First-principles data

Task: estimate the PET-OMat-S+D3(BJ) (machine-learned potential) result for an atomically thin sheet of SrCdAsI (R$\bar{3}$m, #166) (N = 2 layers).
Answer: energy of cleavage 0.21 J/m^2

Q: What does r2SCAN+D3(BJ) give for an atomically thin sheet of Hf$_{2}$ZrSnS$_{8}$ (Pm, #6) (1 layer thick)?
A: The energy of cleavage is 0.31 J/m^2.

Q: What does rVV10 give for an atomically thin sheet of MgV$_{2}$O$_{2}$F$_{8}$ (C2/m, #12) (1 layer thick)?
A: The energy of cleavage is 0.17 J/m^2.

Task: estimate the r2SCAN+D3(BJ) result for an atomically thin sheet of ordered ZrS$_{1.5}$Se$_{0.5}$ (Pmn2$_{1}$, #31) (1 layer thick).
Answer: energy of cleavage 0.32 J/m^2